{"compound": "Y2Rh4ZnGa3", "space_group": "P-4m2, No. 115", "method": "r²SCAN", "C11 [GPa]": 173, "C12 [GPa]": 99.6, "C13 [GPa]": 125, "C33 [GPa]": 175, "C44 [GPa]": 21.9, "C66 [GPa]": 38.0}
{"compound": "Sc6PdSb2", "space_group": "P-62m, No. 189", "method": "r²SCAN", "C11 [GPa]": 140, "C12 [GPa]": 51.5, "C13 [GPa]": 56.3, "C33 [GPa]": 106, "C44 [GPa]": 52.4}
{"compound": "SrCoF4", "space_group": "I41/a", "method": "r²SCAN+U", "remark": "elastically unstable", "C16 [GPa]": 30.1}
{"compound": "NdRh2Ge2", "space_group": "I4/mmm, No. 139", "method": "r²SCAN", "C11 [GPa]": 220, "C12 [GPa]": 106, "C13 [GPa]": 94.8, "C33 [GPa]": 191, "C44 [GPa]": 80.0, "C66 [GPa]": 99.9}
{"compound": "MnCu8Zn2", "space_group": "P-1, No. 2", "method": "r²SCAN", "C44 [GPa]": 53.4, "C55 [GPa]": 63.5, "C66 [GPa]": 48.5, "C14 [GPa]": 3.3, "C15 [GPa]": 7.2, "C16 [GPa]": -26.6}
{"compound": "Ni7Ge4", "space_group": "P-6m2, No. 187", "method": "r²SCAN", "C11 [GPa]": 289, "C12 [GPa]": 189, "C13 [GPa]": 98.2, "C33 [GPa]": 290, "C44 [GPa]": 41.2}
{"compound": "Ti8C4N", "space_group": "R-3m", "method": "r²SCAN", "C11 [GPa]": 391, "C12 [GPa]": 98.6, "C13 [GPa]": 87.6, "C33 [GPa]": 332, "C44 [GPa]": 96.3, "C14 [GPa]": 19.7}
{"compound": "Sc5HfAg4", "space_group": "P4/mmm, No. 123", "method": "r²SCAN", "C11 [GPa]": 127, "C12 [GPa]": 62.1, "C13 [GPa]": 69.8, "C33 [GPa]": 118, "C44 [GPa]": 51.6, "C66 [GPa]": 38.9}
{"compound": "LuAu4", "space_group": "I4/m", "method": "r²SCAN", "C11 [GPa]": 163, "C12 [GPa]": 118, "C13 [GPa]": 122, "C33 [GPa]": 166, "C44 [GPa]": 57.4, "C66 [GPa]": 44.5}
{"compound": "Pd5Pt2Ga3", "space_group": "C2/m, No. 12", "method": "r²SCAN", "C46 [GPa]": -5.4}
{"compound": "LaY2Mg3Ir3", "space_group": "Amm2, No. 38", "method": "r²SCAN", "C44 [GPa]": 36.7, "C55 [GPa]": 51.2, "C66 [GPa]": 48.2}
{"compound": "La4MgFe", "space_group": "F-43m", "method": "r²SCAN", "C11 [GPa]": 49.5, "C12 [GPa]": 18.9, "C44 [GPa]": 12.3}
{"compound": "Mg2RhO2(BO3)", "space_group": "Pbam, No. 55", "method": "r²SCAN", "C44 [GPa]": 46.0, "C55 [GPa]": 76.7, "C66 [GPa]": 122}
{"compound": "La3UO6Cl3", "space_group": "P6_3/m, No. 176", "method": "r²SCAN", "C11 [GPa]": 129, "C12 [GPa]": 59.3, "C13 [GPa]": 46.4, "C33 [GPa]": 192, "C44 [GPa]": 39.1}
{"compound": "CrB-type HfNi", "method": "r²SCAN", "C44 [GPa]": 96.0, "C55 [GPa]": 88.0, "C66 [GPa]": 2.8}
{"compound": "Ru3AlGe2", "space_group": "P4/mmm, No. 123", "method": "r²SCAN", "C11 [GPa]": 434, "C12 [GPa]": 134, "C13 [GPa]": 131, "C33 [GPa]": 433, "C44 [GPa]": 48.6, "C66 [GPa]": 78.0}
{"compound": "TbSnGe", "space_group": "Cmcm, No. 63", "method": "r²SCAN", "C44 [GPa]": 42.9, "C55 [GPa]": 75.7, "C66 [GPa]": 51.2}
{"compound": "X2-Y2SiO5", "space_group": "C2/c", "method": "r²SCAN", "C44 [GPa]": 60.1, "C55 [GPa]": 77.8, "C66 [GPa]": 49.5, "C15 [GPa]": -11.7, "C25 [GPa]": -2.0, "C35 [GPa]": 24.4}
{"compound": "MgCr3O9", "space_group": "Cc, No. 9", "method": "r²SCAN+U", "C44 [GPa]": 16.9, "C55 [GPa]": 23.4, "C66 [GPa]": 27.6, "C15 [GPa]": -6.0, "C25 [GPa]": -1.0, "C35 [GPa]": -0.1}
{"compound": "C12H16N2O12", "space_group": "P-1, No. 2", "method": "r²SCAN+rVV10", "C11 [GPa]": 57.0, "C12 [GPa]": 16.1, "C13 [GPa]": 29.3, "C22 [GPa]": 27.6, "C23 [GPa]": 15.9, "C33 [GPa]": 34.0}
{"compound": "Nd3AgSiS7", "space_group": "P6_3, No. 173", "method": "r²SCAN", "C11 [GPa]": 118, "C12 [GPa]": 40.7, "C13 [GPa]": 50.7, "C33 [GPa]": 125, "C44 [GPa]": 35.6}
{"compound": "Ti5O", "space_group": "C2/c", "method": "r²SCAN", "C44 [GPa]": 13.2, "C55 [GPa]": 80.6, "C66 [GPa]": 62.5, "C15 [GPa]": -8.4, "C25 [GPa]": 10.8, "C35 [GPa]": -7.4}
{"compound": "Ti3O3N2", "space_group": "Cm", "method": "r²SCAN", "C11 [GPa]": 326, "C12 [GPa]": 159, "C13 [GPa]": 94.9, "C22 [GPa]": 375, "C23 [GPa]": 146, "C33 [GPa]": 354}
{"compound": "C10H18O6", "space_group": "P2_1/c, No. 14", "method": "r²SCAN+rVV10", "C44 [GPa]": 12.6, "C55 [GPa]": 13.3, "C66 [GPa]": 5.9, "C15 [GPa]": 3.2, "C25 [GPa]": -4.4, "C35 [GPa]": -10.0}
{"compound": "Y2Co2In", "space_group": "Cmmm, No. 65", "method": "r²SCAN", "C11 [GPa]": 125, "C12 [GPa]": 51.2, "C13 [GPa]": 58.5, "C22 [GPa]": 116, "C23 [GPa]": 54.1, "C33 [GPa]": 111}
{"compound": "Li3GaN2", "space_group": "Ia-3", "method": "r²SCAN", "C11 [GPa]": 266, "C12 [GPa]": 29.7, "C44 [GPa]": 85.0}
{"compound": "Ge2S5", "space_group": "P-1, No. 2", "method": "r²SCAN+rVV10", "C45 [GPa]": -1.7, "C46 [GPa]": 3.5, "C56 [GPa]": -1.5}
{"compound": "BeZnSn2As4", "space_group": "I-4, No. 82", "method": "r²SCAN", "C11 [GPa]": 102, "C12 [GPa]": 47.2, "C13 [GPa]": 45.7, "C33 [GPa]": 105, "C44 [GPa]": 51.5, "C66 [GPa]": 52.7}
{"compound": "AgZnGaTe3", "space_group": "Cm, No. 8", "method": "r²SCAN+rVV10 and r²SCAN", "C46 [GPa]": -5.6}
{"compound": "ZnMn4F10", "space_group": "R-3m", "method": "r²SCAN+U", "C11 [GPa]": 160, "C12 [GPa]": 86.6, "C13 [GPa]": 108, "C33 [GPa]": 147, "C44 [GPa]": 63.2, "C14 [GPa]": 32.6}
{"compound": "C5H5AgO4", "space_group": "P21", "method": "r²SCAN+rVV10", "C44 [GPa]": 7.2, "C55 [GPa]": 8.5, "C66 [GPa]": 6.7, "C15 [GPa]": 8.3, "C25 [GPa]": 2.0, "C35 [GPa]": -4.2}
{"compound": "Sr2Pt2Sb", "space_group": "Immm, No. 71", "method": "r²SCAN+rVV10", "C44 [GPa]": 27.2, "C55 [GPa]": 25.8, "C66 [GPa]": 46.9}